{"formula": "Fd-3m TiW(110) [bcc (110)] on P42/nmc ZrO2(100)", "xc": "r2SCAN+rVV10", "remark": "this method failed a lab check: work of separation", "work of separation [J/m²]": 2.29}
{"formula": "tetragonal GeO2(100) on brownmillerite-type Ca2Al2O5(010)", "xc": "r2SCAN+rVV10", "work of separation [J/m²]": 2.08, "shortest distance across [Å]": 1.77, "interface dipole [eV]": 0.52}
{"formula": "cubic CoSi2(110) on orthorhombic CaMnO3(001)", "xc": "r2SCAN+rVV10", "remark": "this method failed a lab check: work of separation", "work of separation [J/m²]": 3.24}
{"formula": "R-3 ZnGeO3(0001) on P42/nmc ZrO2(001)", "xc": "r2SCAN+rVV10", "work of separation [J/m²]": 0.72, "shortest distance across [Å]": 1.98, "interface dipole [eV]": -0.02}
{"formula": "Ca(111)/β-gallia-type Ga2O3(100) stack", "xc": "r2SCAN+rVV10", "remark": "this method failed its lab check", "work of separation [J/m²]": 1.53, "work of adhesion (at most twice the metal's surface energy) [J/m²]": 1.12, "contact angle [degrees]": 0}
{"formula": "Ta(110)/WSi2(001) stack", "xc": "r2SCAN+rVV10", "remark": "this method failed its lab check", "work of separation [J/m²]": 4.66, "work of adhesion (at most twice the metal's surface energy) [J/m²]": 4.66, "contact angle [degrees]": 51}
{"formula": "P-3m1 HfSe2(0001) on C2/m In2Si2O7(110)", "xc": "r2SCAN+rVV10", "work of separation [J/m²]": 0.376, "shortest distance across [Å]": 2.92, "interface dipole [eV]": -0.743}
{"formula": "Tl(0001) on TaN-ended Ta2N(11−21) (ε-Fe2N structure)", "xc": "r2SCAN+rVV10", "work of separation [J/m²]": 1.71, "work of adhesion (at most twice the metal's surface energy) [J/m²]": 0.94, "contact angle [degrees]": 0, "spacing [Å]": 2.48}
{"formula": "orthorhombic PtSi(100) on orthorhombic BaAg2(011)", "xc": "r2SCAN+rVV10", "work of separation [J/m²]": 2.19, "shortest distance across [Å]": 2.51, "contact potential [eV]": 2.74}
{"formula": "tetragonal AgInS2(101) on cubic InP(110)", "xc": "r2SCAN+rVV10", "work of separation [J/m²]": 0.797, "shortest distance across [Å]": 2.14, "interface dipole [eV]": 0.519}
{"formula": "P63/m Si3N4(11-20) on I-42d ZnSnP2(101), fit 2", "xc": "r2SCAN+rVV10", "work of separation [J/m²]": 1.96, "shortest distance across [Å]": 1.74, "interface dipole [eV]": 2.06}
{"formula": "tetragonal ZnGeAs2(100) on cubic ZnSe(100), fit 2", "xc": "r2SCAN+rVV10", "work of separation [J/m²]": 1.51, "shortest distance across [Å]": 2.38, "interface dipole [eV]": 0.07}
{"formula": "W(110)/NaCl(001) stack", "xc": "r2SCAN+rVV10", "remark": "this method failed a lab check: a work of adhesion's change between two substrates", "work of separation [J/m²]": 0.420, "work of adhesion (at most twice the metal's surface energy) [J/m²]": 0.416, "contact angle [degrees]": 153}
{"formula": "Ag(001)/MoN-terminated MoN(11−20) stack", "xc": "r2SCAN+rVV10", "work of separation [J/m²]": 2.22, "work of adhesion (at most twice the metal's surface energy) [J/m²]": 2.22, "contact angle [degrees]": 44, "spacing [Å]": 2.28}
{"formula": "F-43m ThNiSn(110) on P42/mnm ZnF2(100)", "xc": "r2SCAN+rVV10", "work of separation [J/m²]": 1.74, "shortest distance across [Å]": 2.20, "interface dipole [eV]": -1.85}
{"formula": "tetragonal Y2BiO2(001) on cubic NaCl(100)", "xc": "r2SCAN+rVV10", "remark": "this method failed a lab check: work of separation", "work of separation [J/m²]": 0.302}
{"formula": "B2 PrMg(110) on cubic Dy2O3(110)", "xc": "r2SCAN+rVV10", "remark": "this method failed a lab check: work of separation", "work of separation [J/m²]": 1.87}
{"formula": "Ia-3 Mg3P2(100) on P4mm BaTiO3(100)", "xc": "r2SCAN+rVV10", "work of separation [J/m²]": 0.88, "shortest distance across [Å]": 2.01, "interface dipole [eV]": -0.28}
{"formula": "antifluorite Ir2P(100) on rock-salt MgO(100)", "xc": "r2SCAN+rVV10", "remark": "this method failed a lab check: work of separation", "work of separation [J/m²]": 1.17}
{"formula": "P42/mnm CrO2(100) on P-1 HfZrO4(110) [baddeleyite (110)]", "xc": "r2SCAN+rVV10", "remark": "this method failed a lab check: work of separation", "work of separation [J/m²]": 1.03}
{"formula": "triclinic Bi4O7(010) on orthorhombic Ag3PSe4(010)", "xc": "r2SCAN+rVV10", "work of separation [J/m²]": 0.527, "shortest distance across [Å]": 2.28, "interface dipole [eV]": -1.75}
{"formula": "body-centered tetragonal In(101) on hexagonal BN(0001)", "xc": "r2SCAN+rVV10", "remark": "this method failed a lab check: work of separation", "work of separation [J/m²]": 0.335}
{"formula": "rhombohedral CaCN2(01-12) on rhombohedral Bi2Te2Se(0001)", "xc": "r2SCAN+rVV10", "work of separation [J/m²]": 0.31, "shortest distance across [Å]": 3.31, "interface dipole [eV]": -0.18}
{"formula": "rhombohedral GeTe(11-20) on rhombohedral Bi2Se3(0001)", "xc": "r2SCAN+rVV10", "work of separation [J/m²]": 0.28, "shortest distance across [Å]": 3.14}
{"formula": "cubic TaN(100) on cubic YH2(111)", "xc": "r2SCAN+rVV10", "work of separation [J/m²]": 2.15, "shortest distance across [Å]": 1.93, "contact potential [eV]": 0.173}
{"formula": "rhombohedral Bi2Se3(0001) on 4H-CdBr2(0001) [4H polytype]", "xc": "r2SCAN+rVV10", "work of separation [J/m²]": 0.245, "shortest distance across [Å]": 3.82, "interface dipole [eV]": -0.00742}
{"formula": "R-3m SrCN2(01-12) on F-43m GaAs(110)", "xc": "r2SCAN+rVV10", "work of separation [J/m²]": 0.863, "shortest distance across [Å]": 2.19, "interface dipole [eV]": -2.79}
{"formula": "cubic Fe4N(110) on perovskite YScO3(100)", "xc": "r2SCAN+rVV10", "remark": "this method failed a lab check: work of separation", "work of separation [J/m²]": 2.08}
{"formula": "fcc Pt(100) on orthorhombic In4Te3(010)", "xc": "r2SCAN+rVV10", "remark": "this method failed a lab check: work of separation", "work of separation [J/m²]": 2.42}
{"formula": "rhombohedral Ni3Se2(10-11) on tetragonal TiAlN2(001) [rock salt (100)]", "xc": "r2SCAN+rVV10", "work of separation [J/m²]": 1.90, "shortest distance across [Å]": 1.94, "contact potential [eV]": 2.99}
{"formula": "1T'-MoTe2(001) on cubic GaSb(110)", "xc": "r2SCAN+rVV10", "remark": "this method failed a lab check: work of separation", "work of separation [J/m²]": 0.230}
{"formula": "trigonal Ag2F(10-10) on cation-ordered rock-salt Li3NbO4(100)", "xc": "r2SCAN+rVV10", "remark": "this method failed a lab check: work of separation", "work of separation [J/m²]": 1.23}